crystal & space group & system & method & remark & result \\
\hline
Ag2AlMn2S6 & C2/m, No. 12 & absolute temperature 300 K & r2SCAN meta-GGA & metallic, and in good metals electrons carry most of the heat; the lattice part leaves out scattering by electrons, so may be too high & κph 1.2 W/mK; κL (isotopically pure) 1.2 W/mK; lattice thermal conductivity at a grain size of 100 nm 1.2 W/mK; lattice contribution to the thermal diffusivity 0.59 mm²/s; CV per unit volume 2.05 MJ/(m³ K); specific-heat-weighted anharmonic phonon linewidth in percent of frequency 7.6 \\
In2SeS & R3m & - & r²SCAN+rVV10 & - & hull distance 105 meV/atom; cohesive energy (E_coh) 3.34 eV/atom; density ρ 5.70 g/cm3 \\
LaAuGe & P63mc & (0001) surface, ending in half a plane of La over Au and, on the other side, ending in half a plane of La over Ge & r2SCAN meta-GGA & - & mean surface excess energy per unit area 1.26 J m-2; average isotropic surface stress (positive = tensile) 0.3 N/m \\
FeFr2NiO4 & R-3, No. 148 & - & r²SCAN+U & - & volume per atom 18.9 Å3/atom \\
Ge2LaNi2Zr & P-3m1, No. 164 & (10-10)-oriented surface, NiGe-terminated, with LaZr beneath & r2SCAN meta-GGA & - & E_surf 1.86 J m-2 \\
2H-MoSe2 & P63/mmc, No. 194 & point defect F_Se & DD-RSH-CAM & - & zero-phonon line energy E_ZPL for capture of an electron by the defect with charge +1 0.86 eV; relaxation energy for electron capture in charge state +1 0.33 eV; mean phonon energy of the q → q − 1 electron-capture transition with q = +1 14 meV; Huang–Rhys factor (lower bound) for electron capture in the +1 charge state 23.2; classical barrier for electron capture by multiphonon emission at a center of charge +1 0.21 eV; PL peak position for radiative electron capture by the +1 charge state 0.53 eV \\
AlAs7Ga6 & R3, No. 146 & light: sun, lifetime: 1, gap: HSE06, bands: hse06 & HSE06, with r²SCAN's spin-orbit correction & - & calculated bandgap of the PV cell absorber 1.47 eV \\
Al0.375Ga0.625N/Al0.5Ga0.5N interface, coherently strained to (0001)-oriented GaN & - & - & HSE06+SOC & this method failed a lab check: barrier for holes & valence-band offset (Al0.375Ga0.625N minus Al0.5Ga0.5N) 0.076 eV \\
Au2BiK4P & Amm2, No. 38 & +2% strain along [100], no Poisson relaxation & DD-r²SCANH & - & calculated band-gap energy 1.79 eV \\
HI3O8 & P21/c, No. 14 & - & r²SCAN+rVV10 & - & elastic stiffness constant C11 65.6 GPa; elastic stiffness constant C12 15.1 GPa; elastic stiffness constant C13 21.9 GPa; elastic stiffness constant C22 57.6 GPa; elastic stiffness constant C23 12.4 GPa; elastic stiffness constant C33 88.6 GPa \\
La6NiOs2Br3 & C2/m & - & r²SCAN+rVV10 & - & ε2^inter(0.5 eV) 22; ε2^inter(0.75 eV) 22; ε2^inter(1 eV) 12; ε2^inter(1.25 eV) 6.2; ε2^inter(1.5 eV) 7.8; ε2^inter(2 eV) 9.2 \\
CN2Zn & R-3m, No. 166 & ε_biax = -2.4% in the (11-20) plane & PBEsol+U & - & calculated direct gap Eg,dir 3.650 eV \\